First-principles data

We ran hybrid DFT (HSE06) on CoRhIn4 in Pmmm (1 + 1 superlattice) (remark: doubtful: it includes the strain energy of another functional's geometry) and found that its E_f is -0.2 eV per atom.
We ran r2SCAN+U on Al1 Co1 O3 in R3c, no. 161 (non-spin-polarized) and found that its mass density is 5.22 g/cm^3.
We ran hybrid DFT (HSE06) on Cu on Mg's site in MgCuP in Pnma and found that its (0/−1) thermodynamic transition level above the valence band edge is 0.01 eV and its (0/−1) thermodynamic transition level below the conduction band edge is 0.48 eV.
When Cl6 K1 Os1 in R-3, no. 148 is calculated with r2SCAN+rVV10, the TN is 107 K, the magnetic ordering temperature in the mean-field approximation is 150 K, the Weiss constant θ is -164 K, the total magnon bandwidth W_mag is 26 meV, the fastest spin-wave speed is 15 km/s and the minimum magnon velocity v_min is 10 km/s.
We ran DFT (r2SCAN) on Ga8 Ir1 Sc2 in P4/mmm, no. 123 and found that its Sc 3d projected DOS at the Fermi level (states/eV per Sc atom) is 0.46, its Ir 5d projected DOS at the Fermi level (states/eV per Ir atom) is 0.30, its Ga 4s projected DOS at the Fermi level (states/eV per Ga atom) is 0.072 and its Ga 4p projected DOS at the Fermi level (states/eV per Ga atom) is 0.20.
When a cubic ZnS (110)/orthorhombic CaTiO3 (100) junction is calculated with r2SCAN+rVV10 with HSE06 band edges, the valence band offset of ZnS with respect to CaTiO3 is 2.34 eV and the conduction band offset of ZnS with respect to CaTiO3 is 1.82 eV.
When Fe3 O24 P6 Sb1 in R3, no. 146 is calculated with hybrid DFT (HSE06), the computed single-spin-channel band gap is 3.96 eV.
When Bi2 O6 Pb1 Sr1 in R3, no. 146 is calculated with SevenNet-0 (machine-learned potential), the E_f is -1.5 eV per atom.
We ran SevenNet-l3i5 (machine-learned potential) on V_Pb^{0} in O6 Pb1 Sc2 Zr1 in Pmn21, no. 31 (40-atom supercell, elemental reference states) and found that its formation energy E_f is 2.2 eV.
We ran r2SCAN+rVV10 on S4 Se1 Sr5 in C2/m, no. 12 and found that its computed min. direct gap is 3.10 eV.
When Ga2 In1 Pd2 Sr1 in P-3m1, no. 164 is calculated with DFT (r2SCAN), the density of states at the Fermi level is 0.28 per eV per atom.
When a rock-salt LiF (100)/cubic Ge (111) junction, fit 3 is calculated with r2SCAN+rVV10 with HSE06 band edges, the valence band offset of LiF with respect to Ge is -6.25 eV and the conduction band offset of LiF with respect to Ge is 4.93 eV.
When Am1 K4 Nb5 O15 in C2/m, no. 12 is calculated with DFT (r2SCAN), the V/N is 13 Å3/atom.
When 4H-ZnS is calculated with DFT (r2SCAN), the pressure derivative of the highest mode frequency is 5.3 cm-1/GPa, the Grüneisen parameter of the highest-frequency mode is 1.22, the min. Grüneisen γ (modes ≥ 50 cm-1) is -1.1 and the K is 78 GPa. Measurements on ZnS (sphalerite, F-43m) find a bulk modulus of 77.1 GPa (298 K, adiabatic).
When melt-quenched amorphous SiTeSe (atomic ratio Si:Te:Se = 20:70.4:9.6) is calculated with r2SCAN+D3 (remark: a learned potential made the glass), the computed gap without tail states is 1.263 eV.
When Ce1 Cu1 Se4 Sr1 in P21/m, no. 11 is calculated with r2SCAN+rVV10, the E_f is -1.5 eV per atom.
When F6 Mn1 Sn1 in R-3, no. 148 is calculated with r2SCAN+U and HSE06, the high-frequency dielectric constant ε∞ is 2.13, the ionic contribution to the dielectric constant is 3.43, the index of refraction is 1.46, the optical birefringence is 0.013, the reflectivity below the band gap is 0.035 and the high-frequency polarizability α∞ is 7.55 Å³ per formula unit.
When SrIn2As2 in P2/m is calculated with hybrid DFT (HSE06), the computed electronic band gap is 0.9 eV.
When melt-quenched amorphous GeTeSe (atomic ratio Ge:Te:Se = 20:21:59) is calculated with r2SCAN+rVV10 (remark: a learned potential made the glass), the mean Born effective charge of germanium is 2.47 e, the mean Born effective charge of selenium is -1.02 e and the mean Born effective charge of tellurium is 0.57 e.
We ran DFT-PBEsol on LaPtGe3 in P2/m and found that its V/N is 21 Å3/atom.
When Cu2CdSnSe4 in Amm2 is calculated with vdW-DF-C09, the average DOS within approximately ±0.4 eV of the Fermi level is 0.318 states/eV per atom.
When alpha-ZrI2 is calculated with r2SCAN + SOC (remark: The undoped crystal's own electrons and holes change the coefficient by 10 μV/K or more up to 10¹⁸ per cm³ at 300 K, up to 10²⁰ at 600 K and up to 10²⁰ at 900 K, and the second set's often at heavier doping and lower temperature too. Those values, of which some even have their sign reversed, hang on the gap, and on giving electrons and holes the same relaxation time. r2SCAN usually makes a gap too narrow), the relaxation-time-normalized electrical conductivity of the undoped crystal along its most conductive axis at 300 K is 0.029 ×10¹⁸ per Ω m s, the relaxation-time-normalized electrical conductivity of the undoped crystal along its most conductive axis at 600 K is 1.1 ×10¹⁸ per Ω m s, the relaxation-time-normalized electrical conductivity of the undoped crystal along its most conductive axis at 900 K is 5.0 ×10¹⁸ per Ω m s, the σ/τ (no doping, second principal direction, T = 300 K) is 0.017 ×10¹⁸ per Ω m s, the σ/τ (no doping, second principal direction, T = 600 K) is 0.58 ×10¹⁸ per Ω m s and the σ/τ (no doping, second principal direction, T = 900 K) is 2.0 ×10¹⁸ per Ω m s.
When mobile holes (h⁺) in chalcopyrite MgGeP2 is calculated with HSE06 + SOC, the thermoelectric power at 900 K and a carrier density of 1e+18 cm⁻³ is 684 μV K⁻¹, the thermoelectric power at 900 K and a carrier density of 1e+19 cm⁻³ is 488 μV K⁻¹, the thermoelectric power at 900 K and a carrier density of 1e+20 cm⁻³ is 300 μV K⁻¹ and the thermoelectric power at 900 K and a carrier density of 1e+21 cm⁻³ is 145 μV K⁻¹.
When V_Ge-F_i in zinc-blende SiGe in F-43m, no. 216 (ordered alloy structure) is calculated with DFT (r2SCAN) (remark: v_Ge–F_i(+1) can rearrange into a lower defect; v_Ge–F_i can rearrange into a lower defect), the (+1/−1) thermodynamic transition level above the valence band edge is -0.02 eV.